{"formula": "BiSbSeTe2", "sg": "R3m", "xc": "LDA", "heat of formation [eV per atom]": -0.23}
{"formula": "BeCo", "sg": "#221", "xc": "GGA-PBE", "heat of formation [eV per atom]": -0.30}
{"formula": "Lu3SbF12", "sg": "P3m1", "xc": "r²SCAN", "heat of formation [eV per atom]": -3.82}
{"formula": "B2Rh2Ta", "sg": "#9", "xc": "r²SCAN", "heat of formation [eV per atom]": -0.62}
{"formula": "BaCrO6Re", "sg": "#216", "xc": "r2SCAN+U", "heat of formation [eV per atom]": -2.31}
{"formula": "BaSe4Tm2", "sg": "#62", "xc": "r2SCAN+rVV10", "heat of formation [eV per atom]": -2.31}
{"formula": "BeCuP", "sg": "#216", "xc": "LAK", "heat of formation [eV per atom]": -0.11}
{"formula": "AlGaP2", "sg": "#115", "xc": "PET-OMAD-S (machine-learned potential)", "heat of formation [eV per atom]": -0.48}
{"formula": "Br3CrCs", "sg": "#127", "xc": "r2SCAN+U+rVV10", "heat of formation [eV per atom]": -1.43}
{"formula": "Li3MnNi3O8", "sg": "#12", "xc": "r²SCAN", "heat of formation [eV per atom]": -1.66}
{"formula": "KCdAs", "sg": "P-6m2", "xc": "r²SCAN", "heat of formation [eV per atom]": -0.52}
{"formula": "F4K2Ni", "sg": "#139", "xc": "r2SCAN+U", "heat of formation [eV per atom]": -2.77}
{"formula": "Bi3CuMg2Ti3", "sg": "#193", "xc": "r2SCAN+rVV10", "heat of formation [eV per atom]": -0.06}
{"formula": "Cs2NaScH6", "sg": "Fm-3m", "xc": "r²SCAN", "heat of formation [eV per atom]": -0.38}
{"formula": "Hf3CN2", "sg": "P-3m1", "xc": "PET-MAD-S 1.6 (machine-learned potential)", "heat of formation [eV per atom]": -1.70}
{"formula": "H2MnO4Sn", "sg": "#43", "xc": "r2SCAN+rVV10", "heat of formation [eV per atom]": -1.65}